Formula, Space group, Theory, Result
Mg1 Nb4 O12 V1, P1, r2SCAN+U shifted to the HSE06 gap, RI (long-wavelength limit) 2.47; ε_inf 6.11; refractive index n (λ = 589 nm) 2.13; birefringence in the long-wavelength limit 0.062; birefringence (λ = 589 nm) 0.231; direct absorption edge (α = 1 μm⁻¹) 1.13 eV
Cd1 Mg1 P2 Yb1, P3m1, r2SCAN shifted to the HSE06 gap, RI (long-wavelength limit) 3.22; ε_inf 10.4; refractive index n (λ = 589 nm) 2.98; birefringence in the long-wavelength limit 0.280; birefringence (λ = 589 nm) 0.506; direct absorption edge (α = 1 μm⁻¹) 1.47 eV
Cu2 Np1 S5 Sr2, C2/m, r2SCAN shifted to the HSE06 gap, RI (long-wavelength limit) 2.57; ε_inf 6.59; refractive index n (λ = 589 nm) 3.18; birefringence in the long-wavelength limit 0.243; birefringence (λ = 589 nm) 0.910; direct absorption edge (α = 1 μm⁻¹) 1.97 eV
MoI3, P63/mcm, r2SCAN+U+rVV10 shifted to the HSE06 gap, RI (long-wavelength limit) 2.32; ε_inf 5.39; refractive index n (λ = 589 nm) 2.50; birefringence in the long-wavelength limit 0.135; birefringence (λ = 589 nm) 0.173; Vd 8.2
Li1 Na3 Se8 Zr3, R-3m, r2SCAN shifted to the HSE06 gap, RI (long-wavelength limit) 2.84; ε_inf 8.06; refractive index n (λ = 589 nm) 3.22; birefringence in the long-wavelength limit 0.458; birefringence (λ = 589 nm) 0.605; direct absorption edge (α = 1 μm⁻¹) 1.27 eV
Cu1 O3 Y1, Pnma, r2SCAN shifted to the HSE06 gap, RI (long-wavelength limit) 2.73; ε_inf 7.43; refractive index n (λ = 589 nm) 3.64; birefringence in the long-wavelength limit 0.230; birefringence (λ = 589 nm) 0.402; direct absorption edge (α = 1 μm⁻¹) 1.85 eV
Al1 O12 Pu3 Tl2, C2/m, r2SCAN shifted to the HSE06 gap, RI (long-wavelength limit) 2.27; ε_inf 5.15; refractive index n (λ = 589 nm) 2.48; birefringence in the long-wavelength limit 0.221; birefringence (λ = 589 nm) 0.415; direct absorption edge (α = 1 μm⁻¹) 2.49 eV
O3 Ra1 Se1, P2_1/m, r2SCAN shifted to the HSE06 gap, RI (long-wavelength limit) 1.81; ε_inf 3.27; refractive index n (λ = 589 nm) 1.83; birefringence in the long-wavelength limit 0.119; birefringence (λ = 589 nm) 0.127; Vd 43